Calculated properties

Compound & Symmetry & Case & Method & Remark & Result \\
\hline
inverse spinel MgFe$_{2}$O$_{4}$(110) surface & Imma, No. 74 & terminated by half a layer of Fe over MgFeO$_{4}$ & r2SCAN+U & - & specific surface energy 1.46 J/m2 \\
GaAl$_{2}$N$_{2}$P & P3m1, No. 156 & V$_{N}^{×}$ (next to 1 Al and 3 Ga), 24-atom host supercell, chemical potentials taken from the elemental phases & HSE06 hybrid DFT & doubtful: it includes the strain energy of another functional's geometry & formation enthalpy 3.16 eV \\
C$_{5}$H$_{7}$NO$_{3}$ & Fdd2, No. 43 & - & r2SCAN+rVV10 & - & CBM effective mass 15.00 mₑ \\
CsCu$_{2}$AuS$_{2}$ & C2/m, No. 12 & - & r2SCAN+rVV10 & - & calculated min. direct gap (incl. SOC) 1.90 eV \\
CrAs$_{2}$(100) surface & C2/m, No. 12 & 15.3 Å thick & DFT (PBEsol) & - & specific surface energy 1.11 J/m2 \\
SrCaNiZn & R3m, No. 160 & - & DFT (PBEsol) & - & mean atomic volume 27.9 Å³ per atom \\
Sc$_{4}$Ru$_{3}$Al & P4/mmm, No. 123 & - & r2SCAN meta-GGA & - & mean Bader basin volume V$_{Bader}$ of Sc 10.5 Å^3; mean Bader basin volume V$_{Bader}$ of Ru 24.5 Å^3; mean Bader basin volume V$_{Bader}$ of Al 20.8 Å^3 \\
Cu2Fe2Ge4O13 & P21/m & - & r2SCAN+U & - & formation energy relative to the convex hull 35 meV per atom; mass per unit volume 4.87 g cm⁻³ \\
ZrTiZnIn & P4mm, No. 99 & - & r2SCAN meta-GGA & - & interband ε$_{2}$ at 3 eV 13; interband ε$_{2}$ at 5 eV 13 \\
CdHg$_{2}$ZnTe$_{3}$S & Cm, No. 8 & - & rev-vdW-DF2 & - & mean atomic volume 32.2 Å³ per atom \\
BaLa2ZnS5 & I4/mcm & - & SG4 & - & calculated E$_{g}$ 1.28 eV \\
ScLaSi$_{2}$ & Amm2, No. 38 & - & DFT (PBEsol) & - & lowest Γ-point phonon frequency excluding acoustic modes (imaginary reported as negative) 155.6 cm-1; electron-phonon coupling strength λ 0.346; electron MFP at room temperature 4.088 nm \\
C14 TiZn2 & P63/mmc & - & r2SCAN meta-GGA & - & Ti 3d partial density of states at the Fermi level per eV per Ti atom 0.98; Zn 3d partial density of states at the Fermi level per eV per Zn atom 0.014 \\
W$_{4}$AlC & I422, No. 97 & - & DFT (PBEsol) & doubtful: the cell and its end members may not have kept one structure & energy of mixing ΔE$_{mix}$ (reference states: W$_{2}$Al and W$_{2}$C, both in space group I4/mcm) 184.5 meV per atom \\
TiTa$_{4}$Ir$_{5}$ & P4/mmm, No. 123 & - & r2SCAN meta-GGA & - & ΔH$_{f}$ -0.71 eV per atom \\
LiCdPaS$_{4}$ & Imma, No. 74 & - & r2SCAN meta-GGA & - & hole effective mass along the a axis 0.71 mₑ; c-axis hole effective mass 2.4 mₑ; m*$_{h}$,b 4.0 mₑ \\
Bi2Se2S & R3m & at 300 K & r2SCAN+rVV10 & - & frequency at 50% cumulative lattice thermal conductivity for 100 nm grains 36 cm-1; frequency at 90% cumulative lattice thermal conductivity for 100 nm grains 108 cm-1 \\
Y4CS & P2/m & neutral C vacancy, C-rich & r2SCAN meta-GGA & - & formation enthalpy 1.92 eV \\
ScSe$_{2}$ & C2/m, No. 12 & - & r2SCAN meta-GGA & - & ion-clamped dielectric constant 8.92; lattice contribution to the static dielectric constant 9.02; refractive index (RI) 2.99; refractive index anisotropy (Δn) 0.481; electronic zero-frequency reflectivity R(0) 0.248; electronic polarizability α$_{e}$ 12.7 Å³ per formula unit \\
Au6GaSn & R-3 & - & r2SCAN meta-GGA & - & modulus of rigidity 17.9 GPa; Young's modulus (Y) 50.8 GPa; transverse contraction ratio 0.42; mass per unit volume 15.2 g cm⁻³; bulk modulus of elasticity 102 GPa; universal anisotropy index (5G_V/G$_{R}$ + K$_{V}$/K$_{R}$ − 6) 0.61 \\
CoSb$_{2}$O$_{4}$ & P4$_{2}$/m, No. 84 & - & r2SCAN+U & - & calculated direct gap E$_{g}$^dir 2.44 eV; calculated fundamental gap including spin–orbit effects 2.41 eV \\
LiCo$_{8}$O$_{16}$ & P1, No. 1 & - & r2SCAN+U & - & formation energy relative to the convex hull 149 meV per atom; mass per unit volume 4.70 g cm⁻³ \\
SbOCl(100) surface & P2$_{1}$/c, No. 14 & terminated by Cl over Sb and Cl & r2SCAN meta-GGA & - & specific surface energy 0.15 J/m2 \\
SrC$_{2}$O$_{4}$·H$_{2}$O & P$\bar{1}$, No. 2 & - & r2SCAN meta-GGA & - & elastic tensor component C$_{44}$ 6.4 GPa; elastic tensor component C$_{55}$ 16.1 GPa; elastic tensor component C$_{66}$ 37.7 GPa; elastic tensor component C$_{14}$ 1.7 GPa; elastic tensor component C$_{15}$ 10.9 GPa; elastic tensor component C$_{16}$ 18.8 GPa \\